First-principles data

Calculations on Zr4CuAl (P-6m2, no. 187) with DFT (r2SCAN) yield a spectral width of the hyperbolic region of 0.00 eV, a C* of 2, a lightness in CIE L*a*b* colour space of 78, an a* of 0.00, a CIELAB b* of 2 and a lowest plasma energy Ep over electric-field directions of 2.18 eV. With r²SCAN+U, we obtain for BaCrSi4O10 (P4/ncc) a conduction-band effective mass parallel to the ab plane of 0.70 mₑ and an electron effective mass along c of 0.65 mₑ. Calculations on Y2GaP (Cmcm) with DFT (r2SCAN) yield an absorption cross section per particle volume (C_abs/V) for a small sphere immersed in water, 400 to 700 nm of 13 μm²/μm³ and an absorption cross section per particle volume (C_abs/V) for a small sphere immersed in water, 700 to 1350 nm of 8.1 μm²/μm³. Calculations on GeSeBr (C2/m) with r²SCAN+rVV10 yield a hole effective mass at 10 degrees from the direction perpendicular to the bc plane of 0.48 mₑ, a hole eff. mass (10° from c) of 1.3 mₑ and a mh* (∥ b) of 2.3 mₑ. Calculations on a Se vacancy in Zn3SeS2 (Cc, no. 9) (in the growth that favours it most) with r²SCAN with HSE06 band edges (remark: further charges may be stable) yield a formation energy for EF in the middle of the band gap of 2.16 eV. Calculations on Cr on Cu's site in La3CuSiSe7 (P63) with r²SCAN+rVV10 with HSE06 band edges yield an E(2+/+) - E_VBM of 0.96 eV, an E_CBM - E(2+/+) of 1.31 eV, an E(+/0) - E_VBM of 1.36 eV and an E_CBM - E(+/0) of 0.92 eV. With SevenNet-l3i5+D3(BJ) (machine-learned potential), we obtain for ZnCdAl2I8 (P1) a bulk modulus K of 10 GPa. With DFT (r2SCAN), we obtain for Ca2ZnN2 (C2/m, no. 12) a m* of holes at 10° from the a-axis of 0.64 mₑ, an effective mass of holes at 10° to the ab-plane normal of 2.0 mₑ and a mh* (∥ b) of 7.6 mₑ. With r²SCAN+rVV10, we obtain for Cs2K2Au (P4/mmm, no. 123) a bulk modulus K of 5 GPa. Calculations on Rb4IBr2Cl (Imma, no. 74) with r²SCAN+rVV10 yield a formation enthalpy of -2.0 eV per atom. With RPA+ on HSE06's orbitals, we obtain for Ta(i) migration in zinc blende GaP (q=0, unpaired electrons: 1) (remark: The search reached its limit of time before it had tried every likely hop, so a lower path is likelier than usual; If the spin changes on the way, to 3 unpaired electrons, the barrier in r2SCAN could be as low as 1.66 eV; If the spin changes on the way, to 3 unpaired electrons, the barrier in HSE06 could be as low as 1.70 eV; In earlier runs, with structures that HSE06 relaxed itself, its barrier was 1.95 eV, so r2SCAN's may not suit this or the later methods) an energy barrier for migration in three dimensions of 2.24 eV. Calculations on Ti4Pt4Pb3Si (Amm2) with PET-OMAD-S (machine-learned potential) yield a frequency of the lowest Γ-point optical mode (negative values denote imaginary frequencies) of 61.12 1/cm, a lattice thermal conductivity at 300 K, averaged over x, y and z of 7.244 W m-1 K-1 and a mean phonon thermal conductivity κph at 300 K, excluding phonon-isotope scattering of 7.287 W m-1 K-1. With HISS, we obtain for Mo3S4SeTe (Cm, no. 8) (at 2 GPa) a computed minimum direct band gap of 2.021 eV. Calculations on AgGa2PSe2 (I-4m2, no. 119) with r²SCAN+rVV10 (remark: doubtful: it includes the strain energy of another functional's geometry) yield a formation enthalpy of -0.5 eV per atom. Calculations on KInSe2 (C2/c) with r²SCAN+rVV10 yield a mean net atomic charge of K from Bader analysis of 0.83 e, a mean net atomic charge of In from Bader analysis of 1.13 e and a mean net atomic charge of Se from Bader analysis of -0.98 e. Calculations on MnSb4O12 (P1, no. 1) with r²SCAN+U yield a mean net atomic charge of Mn from Bader analysis of 1.99 e, a mean net atomic charge of Sb from Bader analysis of 3.12 e and a mean net atomic charge of O from Bader analysis of -1.21 e. With Boltzmann equation in r²SCAN+rVV10, we obtain for BiSbTe3 (R3m) (remark: relaxed again to a volume 8% larger than its try's) a fraction of the phonon thermal conductivity carried by interband tunneling at 300 K (r2SCAN BTE) of 7.59 %, a lattice thermal conductivity anisotropy ratio κ_max/κ_min at 300 K (BTE, r2SCAN) of 2.96, a lattice thermal conductivity along the least conductive direction at 300 K (dispersion-corrected r2SCAN) of 0.623 W m-1 K-1, a mean relative phonon linewidth at 300 K (dispersion-corrected r2SCAN) of 2.8 % and an average κL at 300 K (BTE, r2SCAN) of 1.43 W m-1 K-1. When BiSbTe3 (R-3m) is measured, the thermal conductivity is 1 W/(m K) (lattice part, p-type). With DFT (r2SCAN), we obtain for alpha-AgCuPO4 (at 300 K) a median mean free path of heat-carrying phonons of 5.1 nm, a median vg (heat carriers) of 1.8 km/s and a median lifetime of heat-carrying phonons of 3.3 ps. Calculations on MgPbZn2Se2S2 (Cm) (on the lattice of MgHgZn2Se2S2) with DFT (PBEsol) yield a mean nearest-neighbour (NN) spacing of 2.432 angstrom and a mean bond length between the Pb site and its 4 nearest neighbours of 2.772 angstrom. With r²SCAN with HSE06 band edges, we obtain for a P vacancy in chalcopyrite ZnGeP2 (I-42d, no. 122) (remark: further charges may be stable) a ZPL (e⁻ capture at q = 0) of 0.99 eV, a relaxation energy for electron capture in charge state 0 of 0.25 eV, an average phonon energy ⟨ħω⟩ for electron trapping at a defect of charge 0 of 27 meV, a lower-bound estimate of the Huang–Rhys parameter S for electron trapping in charge state 0 of 9.4, a classical barrier for nonradiative electron capture in the 0 charge state of 0.55 eV and an emission maximum assuming radiative electron capture by a center of charge 0 of 0.74 eV. With HSE06+BSE, we obtain for ScAl6GaN8 (P3m1, no. 156) (+1.2% uniaxial strain along [0001]) a lowest direct exciton binding energy of 0.597 eV, a lowest optically allowed excitonic transition energy of 3.671 eV, an absorption edge at α = 10 μm⁻¹ of 3.644 eV, a R(589 nm) of 14.88 % and a real part of the complex refractive index at 589 nm of 2.256. With hybrid DFT (HSE06), we obtain for the (10-10) surface of YScO3 (P6_3/mmc, no. 194) (ScO2 termination above Y2O2, from the bulk band edges) a VBM depth below vacuum of 6.5 eV. Calculations on Ba6TeS4 (Cmcm, no. 63) with hybrid DFT (HSE06) yield a computed band gap Eg of 0.0 eV. With hybrid DFT (HSE06), we obtain for BaSnTeSe (P4/nmm, no. 129) a computed direct gap Eg^dir of 1.06 eV and a computed Eg (with SOC) of 0.91 eV.